{"formula": "Cu2CdGeSe3S", "sg": "Cm", "xc": "r²SCAN", "isochoric heat capacity (50 K) [J/(mol K)]": 71.2, "isochoric heat capacity (100 K) [J/(mol K)]": 132.0, "isochoric heat capacity (200 K) [J/(mol K)]": 176.0, "isochoric heat capacity (298 K) [J/(mol K)]": 188.0, "isochoric heat capacity (600 K) [J/(mol K)]": 196.8, "isochoric heat capacity (1000 K) [J/(mol K)]": 198.4}
{"formula": "Mg2Pd3Si", "sg": "Cmmm", "xc": "r²SCAN", "energy above hull [meV/atom]": 35, "cohesive energy [eV/atom]": 4.06, "states at Fermi level [per eV per atom]": 0.34, "unenhanced Sommerfeld coefficient [mJ/(mol K²)]": 4.86, "density [g/cm³]": 7.29}
{"formula": "ZrMo₄", "sg": "I4/m", "xc": "PBEsol+DMFT", "electronic heat capacity coefficient γ [mJ/(mol K²)]": 6.900}
{"formula": "ordered CdAs₁.₂₅P₀.₇₅", "sg": "P2", "xc": "r²SCAN", "mean linear thermal expansion coefficient at 300 K [10⁻⁶/K]": 8.606, "mean Grüneisen parameter at 300 K": 0.748, "heat capacity at constant pressure at 300 K [J/(mol K)]": 69.87, "entropy at 298.15 K [J/(mol K)]": 106.71}
{"formula": "Co₈Zr₃Sc", "sg": "R3m", "xc": "r²SCAN", "energy above hull [meV/atom]": 23, "cohesive energy [eV/atom]": 5.14, "states at Fermi level [per eV per atom]": 0.61, "unenhanced Sommerfeld coefficient [mJ/(mol K²)]": 17.3, "density [g/cm³]": 7.90}
{"formula": "BiSn₃Pt₁₂", "sg": "P4/mmm", "xc": "r²SCAN", "energy above hull [meV/atom]": 49, "cohesive energy [eV/atom]": 5.29, "states at Fermi level [per eV per atom]": 0.27, "unenhanced Sommerfeld coefficient [mJ/(mol K²)]": 10.4, "density [g/cm³]": 18.12, "formation energy with spin-orbit coupling [eV/atom]": -0.223}
{"formula": "FeK₂GeO₄", "sg": "I-4", "xc": "harmonic phonons (r2SCAN+U, with PBEsol+U's Born charges)", "most imaginary phonon (negative, or 0 if there is none) by r2SCAN+U [cm⁻¹]": 0, "top of the phonon spectrum by r2SCAN+U [cm⁻¹]": 778, "mean phonon frequency by r2SCAN+U [cm⁻¹]": 301, "ratio of the lowest phonon gap's upper edge to its lower (1 if there is no gap) by r2SCAN+U": 1.05, "zero-point energy by r2SCAN+U [meV per atom]": 55.9, "vibrational entropy at 298 K by r2SCAN+U [J/(mol K)]": 202.4}
{"formula": "RuV₇", "sg": "I4/mmm", "case": "-3% uniaxial strain along [001]", "xc": "PBEsol+DMFT", "electronic heat capacity coefficient γ [mJ/(mol K²)]": 22.624}
{"formula": "MoCuAl", "sg": "P4/nmm", "xc": "PBEsol+DMFT", "electronic heat capacity coefficient γ [mJ/(mol K²)]": 2.850}
{"formula": "Be₂MgS₃", "sg": "Cc", "xc": "r²SCAN", "vibrational entropy (50 K) [J/(mol K)]": 4.8, "vibrational entropy (100 K) [J/(mol K)]": 22.2, "vibrational entropy (200 K) [J/(mol K)]": 69.0, "vibrational entropy (298 K) [J/(mol K)]": 111.6, "vibrational entropy (600 K) [J/(mol K)]": 203.4, "vibrational entropy (1000 K) [J/(mol K)]": 276.6}
{"formula": "CaMgBi2", "sg": "P4/nmm", "xc": "r2SCAN+rVV10", "energy above hull [meV/atom]": 33, "cohesive energy [eV/atom]": 2.92, "states at Fermi level [per eV per atom]": 0.24, "unenhanced Sommerfeld coefficient [mJ/(mol K²)]": 2.24, "density [g/cm³]": 6.81, "formation energy with spin-orbit coupling [eV/atom]": -0.626}
{"formula": "PdIrTa₁₀", "sg": "P-1", "xc": "PBEsol+DMFT", "electronic heat capacity coefficient γ [mJ/(mol K²)]": 19.38}